We ran r²SCAN + spin-orbit coupling on holes in LaCO in C2/m and found that its Seebeck coefficient α for a doping density of 1e+18/cm³ at 600 K is 749 μV K⁻¹, its Seebeck coefficient α for a doping density of 1e+19/cm³ at 600 K is 551 μV K⁻¹, its Seebeck coefficient α for a doping density of 1e+20/cm³ at 600 K is 354 μV K⁻¹ and its Seebeck coefficient α for a doping density of 1e+21/cm³ at 600 K is 166 μV K⁻¹.
We ran HSE06 + spin-orbit coupling on electrons in zabuyelite (lithium carbonate) in C2/c and found that its Seebeck coefficient α for a doping density of 1e+18/cm³ at 600 K is -689 μV K⁻¹, its Seebeck coefficient α for a doping density of 1e+19/cm³ at 600 K is -491 μV K⁻¹, its Seebeck coefficient α for a doping density of 1e+20/cm³ at 600 K is -294 μV K⁻¹ and its Seebeck coefficient α for a doping density of 1e+21/cm³ at 600 K is -113 μV K⁻¹.
When holes in Na2CO3 in C2/m is calculated with r²SCAN + spin-orbit coupling, the Seebeck coefficient α for a doping density of 1e+18/cm³ at 600 K is 775 μV K⁻¹, the Seebeck coefficient α for a doping density of 1e+19/cm³ at 600 K is 576 μV K⁻¹, the Seebeck coefficient α for a doping density of 1e+20/cm³ at 600 K is 379 μV K⁻¹ and the Seebeck coefficient α for a doping density of 1e+21/cm³ at 600 K is 188 μV K⁻¹.
We ran HSE06 + spin-orbit coupling on electrons in Ca₂NI in P6₃/mmc and found that its Seebeck coefficient α for a doping density of 1e+18/cm³ at 600 K is -649 μV K⁻¹, its Seebeck coefficient α for a doping density of 1e+19/cm³ at 600 K is -451 μV K⁻¹, its Seebeck coefficient α for a doping density of 1e+20/cm³ at 600 K is -258 μV K⁻¹ and its Seebeck coefficient α for a doping density of 1e+21/cm³ at 600 K is -97 μV K⁻¹.
When holes in niobium tetrachloride in C2/m is calculated with r²SCAN + spin-orbit coupling (remark: The undoped crystal's own electrons and holes change the coefficient by 10 μV/K or more up to 10¹⁹ per cm³ at 900 K, and the second set's often at heavier doping and lower temperature too. Those values, of which some even have their sign reversed, hang on the gap, and on giving electrons and holes the same relaxation time. r2SCAN usually makes a gap too narrow. HSE06 gives these bands a gap of 2.02 eV; The holes are so heavy that they may hop rather than move in bands, which the calculation assumes), the Seebeck coefficient α for a doping density of 1e+18/cm³ at 600 K is 777 μV K⁻¹, the Seebeck coefficient α for a doping density of 1e+19/cm³ at 600 K is 583 μV K⁻¹, the Seebeck coefficient α for a doping density of 1e+20/cm³ at 600 K is 384 μV K⁻¹ and the Seebeck coefficient α for a doping density of 1e+21/cm³ at 600 K is 175 μV K⁻¹.
We ran r²SCAN + spin-orbit coupling on holes in GaSrSbO in P6₃mc and found that its Seebeck coefficient α for a doping density of 1e+18/cm³ at 600 K is 472 μV K⁻¹, its Seebeck coefficient α for a doping density of 1e+19/cm³ at 600 K is 279 μV K⁻¹ and its Seebeck coefficient α for a doping density of 1e+20/cm³ at 600 K is 113 μV K⁻¹.
We ran HSE06 + spin-orbit coupling on holes in Li₂BF₅ in I4₁/amd (remark: The holes are so heavy that they may hop rather than move in bands, which the calculation assumes) and found that its Seebeck coefficient α for a doping density of 1e+18/cm³ at 600 K is 916 μV K⁻¹, its Seebeck coefficient α for a doping density of 1e+19/cm³ at 600 K is 718 μV K⁻¹, its Seebeck coefficient α for a doping density of 1e+20/cm³ at 600 K is 519 μV K⁻¹ and its Seebeck coefficient α for a doping density of 1e+21/cm³ at 600 K is 320 μV K⁻¹.
We ran HSE06 + spin-orbit coupling on holes in HfZr3O8 in P1 and found that its Seebeck coefficient α for a doping density of 1e+18/cm³ at 600 K is 752 μV K⁻¹, its Seebeck coefficient α for a doping density of 1e+19/cm³ at 600 K is 554 μV K⁻¹, its Seebeck coefficient α for a doping density of 1e+20/cm³ at 600 K is 360 μV K⁻¹ and its Seebeck coefficient α for a doping density of 1e+21/cm³ at 600 K is 189 μV K⁻¹.
We ran r²SCAN + spin-orbit coupling on electrons in Na3RhH6 in Pnma and found that its Seebeck coefficient α for a doping density of 1e+18/cm³ at 600 K is -598 μV K⁻¹, its Seebeck coefficient α for a doping density of 1e+19/cm³ at 600 K is -400 μV K⁻¹, its Seebeck coefficient α for a doping density of 1e+20/cm³ at 600 K is -211 μV K⁻¹ and its Seebeck coefficient α for a doping density of 1e+21/cm³ at 600 K is -68 μV K⁻¹.
When electrons in CdHg₂TeSe₂ in Cmc2₁ is calculated with HSE06 + spin-orbit coupling, the Seebeck coefficient α for a doping density of 1e+18/cm³ at 600 K is -185 μV K⁻¹ and the Seebeck coefficient α for a doping density of 1e+19/cm³ at 600 K is -78 μV K⁻¹.
When electrons in AuSr₂As in Fm-3m is calculated with r²SCAN + spin-orbit coupling (remark: The undoped crystal's own electrons and holes change the coefficient by 10 μV/K or more up to 10¹⁸ per cm³ at 600 K and up to 10¹⁹ at 900 K, and the second set's often at heavier doping and lower temperature too. Those values hang on the gap, and on giving electrons and holes the same relaxation time. r2SCAN usually makes a gap too narrow. HSE06 gives these bands a gap of 0.72 eV), the Seebeck coefficient α for a doping density of 1e+18/cm³ at 600 K is -600 μV K⁻¹, the Seebeck coefficient α for a doping density of 1e+19/cm³ at 600 K is -421 μV K⁻¹, the Seebeck coefficient α for a doping density of 1e+20/cm³ at 600 K is -233 μV K⁻¹ and the Seebeck coefficient α for a doping density of 1e+21/cm³ at 600 K is -92 μV K⁻¹.
When electrons in orthorhombic lanthanum scandate in Pnma is calculated with HSE06 + spin-orbit coupling, the Seebeck coefficient α for a doping density of 1e+18/cm³ at 600 K is -651 μV K⁻¹, the Seebeck coefficient α for a doping density of 1e+19/cm³ at 600 K is -454 μV K⁻¹, the Seebeck coefficient α for a doping density of 1e+20/cm³ at 600 K is -264 μV K⁻¹ and the Seebeck coefficient α for a doping density of 1e+21/cm³ at 600 K is -121 μV K⁻¹.